DFT results

formula	symmetry	functional	formation energy per atom [eV per atom]
ScTa2C2	R-3m	DFT-r2SCAN	-0.7